When orthorhombic BiB3O6 is calculated with hybrid DFT (HSE06), the calculated direct band gap is 5.51 eV.

When CaSbO2Br (space group P21/m) is calculated with hybrid DFT (HSE06), the calculated direct band gap is 4.74 eV, the bandgap calculated with spin–orbit coupling (SOC) is 4.16 eV and the calculated minimum direct band gap with spin-orbit coupling is 4.70 eV.

We ran r²SCAN+U on alpha-FeSO4 and found that its calculated direct band gap is 3.29 eV.

When BaO (space group P63/mmc) is calculated with r²SCAN+rVV10, the calculated direct band gap is 2.39 eV. Experimentally, BaO (NaCl type, Fm-3m) has a smallest direct gap of 3.98 eV (single crystal, 2 K, direct gap at X point).

When Rb3AgPu2O9 (space group P-3m1) is calculated with hybrid DFT (HSE06), the calculated direct band gap is 2.24 eV.

We ran hybrid DFT (HSE06) on Y3ZrO6 (space group R-3) and found that its calculated direct band gap is 1.06 eV.

We ran hybrid DFT (HSE06) on CdGe2Br6 (space group C2/m) and found that its calculated direct band gap is 3.30 eV and its bandgap calculated with spin–orbit coupling (SOC) is 3.20 eV.

We ran r²SCANh on Ga4Al5BiSb6As2 (space group P1) and found that its calculated direct band gap is 1.59 eV and its theoretical density is 5.01 g/cm³.

When K3NaSe2 (space group Ibam) is calculated with hybrid DFT (HSE06), the calculated direct band gap is 2.96 eV and the bandgap calculated with spin–orbit coupling (SOC) is 2.88 eV.

When KInVCl6 (space group P-31c) is calculated with hybrid DFT (HSE06), the calculated direct band gap is 2.99 eV.

We ran hybrid DFT (HSE06) on CoMnIO6 (space group P-31c) and found that its calculated direct band gap is 3.42 eV and its bandgap calculated with spin–orbit coupling (SOC) is 3.37 eV.

We ran hybrid DFT (HSE06) on SrAg2SiSeS3 (space group P1) and found that its calculated direct band gap is 1.97 eV and its bandgap calculated with spin–orbit coupling (SOC) is 1.53 eV.

When Cd2FeSbO6 (space group R3) is calculated with hybrid DFT (HSE06), the calculated direct band gap is 2.87 eV and the bandgap calculated with spin–orbit coupling (SOC) is 2.87 eV.

We ran hybrid DFT (HSE06) on W2MoTe2Se4 (space group P3m1) and found that its calculated direct band gap is 0.78 eV, its bandgap calculated with spin–orbit coupling (SOC) is 0.47 eV and its calculated minimum direct band gap with spin-orbit coupling is 0.47 eV.

When CH5N5O (space group Fdd2) is calculated with hybrid DFT (HSE06), the calculated direct band gap is 5.16 eV and the bandgap calculated with spin–orbit coupling (SOC) is 5.16 eV.

When Rb2KGaBr4 (space group P2/m) is calculated with hybrid DFT (HSE06), the calculated direct band gap is 4.32 eV and the bandgap calculated with spin–orbit coupling (SOC) is 4.16 eV.